compound, space group, system, theory, result, observed
Ta₁₄WIr, Cmmm, -, r²SCAN, average partial charge on tantalum by Bader partitioning 0.20 e; average partial charge on tungsten by Bader partitioning -0.79 e; average partial charge on iridium by Bader partitioning -1.95 e, -
Zr₂MnRh, P4/mmm, "P4/mmm site ordering, fraction of unlike pairs = 33%", r²SCAN, electronic DOS in a window of about ±0.4 eV centered on the Fermi energy 0.392 states/eV per atom, -
A-type dipraseodymium trioxide, P3̄m1, -, "MACE-MPA-0 (a learned potential that was trained on PBE), at its own relaxed structure and not DFT's", E_f -3.2 eV per atom, "formation enthalpy = -1820 kJ/mol (A-type hexagonal, 298 K)"
Pnma Ni3B(011) on F-43m ZnS(110), -, -, r2SCAN+rVV10, minimum distance across the interface d_min 2.14 angstrom; interface dipole (ID) -0.03 eV, -
Im-3m K(110) on P63/mmc MoS2(0001), -, -, r2SCAN+rVV10, minimum distance across the interface d_min 3.05 angstrom; interface dipole (ID) -2.29 eV, -
Zr₄B₄BiS, P6̄m2, -, GGA-PBEsol, D_calc 7.68 g cm⁻³; E_compound − E_competing phases 64 meV per atom; DOS(EF) 0.25 per eV per atom, -
ThMgPd2Ge2, P-3m1, -, r²SCAN, E_f -0.8 eV per atom, -
Ag₂CuAsO₄, P1, -, HSE, theoretical smallest direct gap 1.70 eV, -
K₂Pb(OH)₆ (potassium hexahydroxyplumbate), R3̄, -, r²SCAN, average phonon frequency of the K atoms 119 cm⁻¹; average phonon frequency of the Pb atoms 124 cm⁻¹; average phonon frequency of the O atoms 356 cm⁻¹; average phonon frequency of the H atoms 1672 cm⁻¹, -
C₁₀H₆Cl₃NO₂S, P1̄, -, r2SCAN+rVV10, magnitude of e²qQ/h at the S site 33.0 MHz; maximum sulfur nuclear quadrupole resonance (NQR) frequency 16.9 MHz, -
PbSe(110)/cubic CdSe(110) junction, -, -, r2SCAN+rVV10 with HSE06 band edges, valence band offset Ev(PbSe) − Ev(CdSe) 1.00 eV, -
WMoSe₄, P6̄m2, "Vac_Se center, Wyckoff position 2g (0, 0, 0.37)", HSE, (0/-1) defect level above the top of the valence band 0.86 eV; (0/-1) defect level below the bottom of the conduction band 0.56 eV, -